{"compound": "TlLa(SeO3)2", "space_group": "C2/c", "method": "r2SCAN", "minimum selenium–oxygen bond distance d_min [Å]": 1.69, "minimum lanthanum–oxygen bond distance d_min [Å]": 2.48, "minimum thallium–oxygen bond distance d_min [Å]": 2.79}
{"compound": "Ag3Sc(PO4)2", "space_group": "C2/m", "method": "GW (G0W0@r2SCAN)", "theoretical bandgap [eV]": 3.87}
{"compound": "WMoRuCu", "space_group": "Pmm2", "system": "at 2.5 GPa", "method": "PBEsol", "electronic density of states near the Fermi level (within about 0.2 eV) [states/eV per atom]": 0.741, "average v_F [10⁵ m/s]": 3.971}
{"compound": "LaGaTe2 (lanthanum gallium telluride)", "space_group": "P2_1/m", "method": "r2SCAN+rVV10", "mean La on-site force constant [N/m]": 97, "mean Ga on-site force constant [N/m]": 54, "mean Te on-site force constant [N/m]": 79}
{"compound": "InGa5Sb6 (indium gallium antimonide)", "space_group": "P3m1", "method": "r2SCAN", "remark": "doubtful: the gap is so narrow that the bands may be crossed or inverted", "theoretical bandgap [eV]": 0.09}
{"compound": "Cs2LiBaBr5", "space_group": "Cmc21", "method": "r2SCAN+rVV10", "electron effective mass m_e* along the a direction [mₑ]": 0.51, "effective mass of electrons along the crystallographic c axis [mₑ]": 0.78, "electron m* (∥ b) [mₑ]": 5.5}
{"compound": "ZrCoSi (zirconium cobalt silicide)", "space_group": "Pnma", "system": "(100) surface, outermost layer half a layer of Zr, subsurface Co", "method": "r2SCAN", "surface formation energy [J/m²]": 2.41}
{"compound": "Na2SnMg2Te4 (sodium tin magnesium telluride)", "space_group": "C2/m", "method": "LDA", "remark": "doubtful: it includes the strain energy of another functional's geometry", "formation energy from the elements [eV per atom]": -0.67}
{"compound": "ThMgHg", "space_group": "P-62m", "method": "r2SCAN", "electric field gradient (EFG) V_zz at thorium nuclei [×10²¹ V/m²]": 26.7, "magnitude of the Th quadrupole coupling constant [MHz]": 2006, "maximum thorium nuclear quadrupole resonance (NQR) frequency [MHz]": 590, "electric field gradient (EFG) V_zz at magnesium nuclei [×10²¹ V/m²]": -0.39, "EFG asymmetry (Mg)": 0.65}
{"compound": "HfNiIrAl intermetallic", "space_group": "F-43m", "system": "(110) surface, outermost layer HfNiIrAl, subsurface HfNiIrAl", "method": "r2SCAN", "work function [eV]": 4.28}
{"compound": "Ba2Pd3Au intermetallic", "space_group": "R-3m", "method": "r2SCAN", "C_abs/V of a small sphere in water (400–700 nm) [μm²/μm³]": 16, "C_abs/V of a small sphere in water (700–1350 nm) [μm²/μm³]": 6.0}
{"compound": "Li5MoBr8", "space_group": "Cmmm", "method": "r2SCAN+U", "energy offset ΔE to the next same-spin valence band [eV]": 0.03}